Compound; Symmetry; Method; Formation energy from the elements [eV atom⁻¹]
CrSeI; P3m1; r²SCAN+rVV10; -0.70
monoclinic ScOI; P21/c; hybrid DFT (HSE06); -2.73